DFT results

At the DFT-r2SCAN level, Ag5Zn4Ga2 (space group C2/m) shows a mean Bader basin volume V_Bader of Ag of 17.6 Å³, a mean Bader basin volume V_Bader of Zn of 13.8 Å³ and a mean Bader basin volume V_Bader of Ga of 16.0 Å³.
At the r2SCAN+rVV10 level, the (112) surface of V3Mn4Al (space group Pmmm) shows an electron work function of 4.65 eV.
At the DFT-HSE06 level, V2ICl5 (space group P1, triclinic) shows a largest unsigned sphere-projected magnetic moment among vanadium sites of 1.72 Bohr magnetons.
At the DFT-r2SCAN level, MgCu2Zn3 (space group P63/mmc, hexagonal) shows a real part ε1 of the complex permittivity for 633 nm light of -17 and an imaginary part of the relative permittivity at 633 nm of 19.
At the r2SCAN+U level, Na2AlVF7 (space group Imma, orthorhombic) shows a ΔEf of -3.35 eV/atom.
According to r2SCAN+U, Sr10FeRu4O20 (space group I4/m) has a normalized volume derivative of the magnetic moment, (V/M)(dM/dV) of 0.05 and a bulk modulus of 140 GPa.
According to HSE06 + SOC, n-type conduction in HgCd3O4 (space group Pmn21, orthorhombic) has a 300 K Seebeck coefficient when doped to 1e+18 carriers per cubic centimeter of -226 μV/K, a 300 K Seebeck coefficient when doped to 1e+19 carriers per cubic centimeter of -79 μV/K and a 300 K Seebeck coefficient when doped to 1e+20 carriers per cubic centimeter of -26 μV/K.
According to DFT-r2SCAN, TaNb6Bi (space group Pm-3) has a plasma energy of 2.37 eV, an rms electron group velocity at EF of 2.94 ×10⁵ m/s and a product of resistivity and mean free path of 27.7 ×10⁻¹⁶ Ω m².
At the DFT-r2SCAN level, a neutral vacancy on the Ca sublattice (V_{Ca}) in CaRh2GeP (space group I4mm, tetragonal) (25-atom supercell) shows an average outward displacement of the defect's nearest neighbors of -0.003 Å and a maximum host-atom displacement of 0.057 Å.
At the r2SCAN+rVV10 level, FrCeZnSe3 (space group Cmcm, orthorhombic) shows a mean Bader basin volume V_Bader of Fr of 43.0 Å³, a mean Bader basin volume V_Bader of Ce of 20.9 Å³, a mean Bader basin volume V_Bader of Zn of 14.9 Å³ and a mean Bader basin volume V_Bader of Se of 38.4 Å³.
At the DFT-r2SCAN level, Na3B20 (space group Cmmm) shows a spectral position of the reflectivity minimum of 680 nm and a reflectivity at the bottom of the spectral dip of 8 %.
At the DFT-r2SCAN level, Cs2HoTmO4 (space group P-3m1, trigonal) shows an electron density-of-states effective mass of 1.2 m₀, a Nc at room temperature of 3.2e+19 per cm³ and a gap to the next-higher conduction band of 0.31 eV.
According to r2SCAN+rVV10, the Cu(111)–layered boron nitride-structured BN(0001) interface has an equilibrium interface separation deq of 3.39 Å.
At the r2SCAN+rVV10 level, Ba5GeSb2 (space group Pnma, orthorhombic) shows an EFG tensor eigenvalue Vzz for Ge of 4.75 ×10²¹ V/m², an EFG asymmetry parameter η at the Ge site of 0.66, an unsigned quadrupole coupling constant (QCC) of Ge of 22.5 MHz, a highest Ge NQR frequency of 3.61 MHz, an EFG tensor eigenvalue Vzz for Sb of 4.41 ×10²¹ V/m² and an EFG asymmetry parameter η at the Sb site of 0.85.
At the r2SCAN+U level, Li2MnHfO4 (space group I-4m2, tetragonal) shows a cell volume per atom of 10.4 A^3/atom.
According to GW (G0W0@PBE), GaBNP (space group P3m1, trigonal) (-3.6% (0001) biaxial strain) has a theoretical bandgap of 1.48 eV.
At the DFT-HSE06 level, Pt3ZnSb2 (space group Cmcm, orthorhombic) shows a cell volume per atom of 19.3 A^3/atom.
At the SOGGA level, Fe4CoSb4 (space group I4/m) (remark: doubtful: it includes the strain energy of another functional's geometry) shows a ΔEf of 0.04 eV/atom.
According to DFT-r2SCAN, LaYO3 (space group C2) has a mean Bader basin volume V_Bader of La of 19.7 Å³, a mean Bader basin volume V_Bader of Y of 13.3 Å³ and a mean Bader basin volume V_Bader of O of 16.7 Å³.
According to r2SCAN+SOC, CaPd2Ga3 (space group P6/mmm, hexagonal) has a ΔEf of -0.68 eV/atom.
At the r2SCAN+rVV10 level, ZrO2(101) [P42/nmc] on a MoS2(0001) [R3m] substrate shows a work of interfacial separation of 0.355 J/m^2, a shortest interfacial contact distance of 2.92 Å and an interface dipole of -0.000252 eV.
At the r2SCAN+rVV10 level, Mo(110) on Hf-ended SrHfO3(101) (orthorhombic perovskite structure) shows an equilibrium interface separation deq of 1.82 Å.
At the DFT-r2SCAN level, Na3Sn2ClF6 (space group R-3c, rhombohedral) shows an EFG tensor eigenvalue Vzz for F of 7.26 ×10²¹ V/m² and an EFG asymmetry parameter η at the F site of 0.15.
At the r2SCAN+rVV10 shifted to the HSE06 gap level, K2SnP2 (space group Ibam) shows a theoretical absorption onset relative to the band gap of 0.33 eV, a photon energy hν at the 10 per micron onset of direct absorption of 2.82 eV, an optical absorption coefficient for vertical transitions at a wavelength of 589 nm of 0.00 per μm and an ideal solar cell efficiency for a 0.5 μm thick absorber with direct absorption only of 11.3 %.
At the DD-RSH-CAM level, a Ti-on-Ca antisite defect (Ti_{Ca}) in Ruddlesden-Popper Ca3Ti2O7 (Wyckoff position 8b at (0.19, 0.24, 0.08)) (remark: further charges may be stable) shows a (+2/+1) level relative to the valence band maximum of 4.10 eV.
At the r2SCAN+rVV10 level, Fm-3m Au(111) on C2/c Ba2ZnO3(010) shows a shortest interfacial contact distance of 3.04 Å and an interface dipole of 2.54 eV.
At the DFT-r2SCAN level, Sc2NiPt (space group P4/mmm) shows a Sc–Ni nearest-neighbor distance of 2.76 Å and a Sc–Pt nearest-neighbor distance of 2.82 Å.
According to r2SCAN with HSE06 band edges, a vacancy on the Ir sublattice (V_{Ir}) in IrSiS (space group P21/c, monoclinic) has a 300 K emission peak width (FWHM) for capture of a CBM electron by the +1 charge state of 0.32 eV.
According to r2SCAN+rVV10, Pm-3m CuAu3(100) on Fm-3m SrO(100) (remark: this method failed a lab check: work of separation) has a work of interfacial separation of 1.29 J/m^2.
According to DFT-r2SCAN, La2Ir3Ge (space group R-3m, rhombohedral) has a ρ × λ (worst axis) of 16.0 ×10⁻¹⁶ Ω m².
At the DFT-r2SCAN level, CaNiGe (space group P21/c, monoclinic) shows a 3d-projected electron count per Ni site in the occupied bands of 9.0, a mean energy of the filled nickel 3d states measured from the Fermi level of -2.00 eV, a 4s-projected electron count per Ge site in the occupied bands of 1.6, a mean energy of the filled germanium 4s states measured from the Fermi level of -8.87 eV, a 4p-projected electron count per Ge site in the occupied bands of 3.6 and a mean energy of the filled germanium 4p states measured from the Fermi level of -2.84 eV.
According to r2SCAN+U, RbMnO2(110) surface (space group P-1, triclinic) (Rb-terminated, with Rb and Rb beneath) has a surface formation energy of 0.40 J/m^2.